We ran r²SCAN on Ni2CoMn (P4/mmm, tetragonal) and found that its reflectance (450 nm) is 59 %, its reflectance (550 nm) is 60 %, its reflectance (633 nm) is 50 % and its reflectance (650 nm) is 51 %. We ran r²SCAN on AlZn2Hf2 (Cmmm, orthorhombic) and found that its reflectance (450 nm) is 51 %, its reflectance (550 nm) is 50 %, its reflectance (633 nm) is 54 % and its reflectance (650 nm) is 55 %. When AlNi4Ca2Si3 (P-4m2, tetragonal) is calculated with r²SCAN, the reflectance (450 nm) is 52 %, the reflectance (550 nm) is 53 %, the reflectance (633 nm) is 58 % and the reflectance (650 nm) is 59 %. When RhTcNaP2 (I-4m2, tetragonal) is calculated with r²SCAN, the reflectance (450 nm) is 44 %, the reflectance (550 nm) is 49 %, the reflectance (633 nm) is 45 % and the reflectance (650 nm) is 44 %. We ran r²SCAN on MoMnCo2 (P4/mmm) and found that its reflectance (450 nm) is 60 %, its reflectance (550 nm) is 56 %, its reflectance (633 nm) is 54 % and its reflectance (650 nm) is 54 %. We ran r²SCAN on Ga4Ir2RhCa (R-3m, rhombohedral) and found that its reflectance (450 nm) is 45 %, its reflectance (550 nm) is 56 %, its reflectance (633 nm) is 53 % and its reflectance (650 nm) is 53 %. When Au2Mg3Sr2 (C2/m, monoclinic) is calculated with r²SCAN, the reflectance (450 nm) is 65 %, the reflectance (550 nm) is 71 %, the reflectance (633 nm) is 67 % and the reflectance (650 nm) is 67 %. When Ga2Pd4MgLa (R-3m, rhombohedral) is calculated with r²SCAN, the reflectance (450 nm) is 44 %, the reflectance (550 nm) is 58 %, the reflectance (633 nm) is 66 % and the reflectance (650 nm) is 69 %.